CaCoSi2O6 (C2/c) by r2SCAN+U, from the elastic constants → polycrystalline P-wave velocity V_P 7.38 km s⁻¹, polycrystalline transverse sound velocity 4.13 km s⁻¹, elastic Debye temperature 608 K
Ba₂MgCoV₂F₁₄ (C2/c, monoclinic) by r2SCAN+U, from the elastic constants → polycrystalline P-wave velocity V_P 4.72 km s⁻¹, polycrystalline transverse sound velocity 2.35 km s⁻¹, elastic Debye temperature 328 K
Ge₃SiO₈ (Cmmm, orthorhombic) by r2SCAN, from the elastic constants → polycrystalline P-wave velocity V_P 9.15 km s⁻¹, polycrystalline transverse sound velocity 5.33 km s⁻¹, elastic Debye temperature 836 K